* Gd1 La1 (P6_3/mmc, #194): r2SCAN meta-GGA unit cell volume (4 atoms) 143.6 Å³
* Ca1 Cu2 Zn3 (P6/mmm, #191): vdW-DF2 unit cell volume (6 atoms) 107.6 Å³
* Cd1 O3 Sr2 (Imm2, #44): r2SCAN meta-GGA unit cell volume 189.7 Å³, number of atoms in the cell 12
* β-oxygen: HSE06+D3(BJ) unit cell volume (hexagonal axes) 116.8 Å³, number of atoms in the cell 6
* B3 Nb5 (Cmmm, #65): r2SCAN meta-GGA unit cell volume (Z = 12) 1267 Å³
* Ca1 Hf1 O6 Sr1 Zr1 (I-4, #82): DFT (PBE) unit cell volume 273.0 Å³, number of formula units Z 2
* Tl2LaP2S7 (C2/m): r2SCAN+rVV10 unit cell volume (48 atoms) 1207 Å³, volume per atom 25.14 Å³
* Ca1 Mg5 Sb4 (P-3m1, #164): DFT (PBEsol) unit cell volume (Z = 1) 268.4 Å³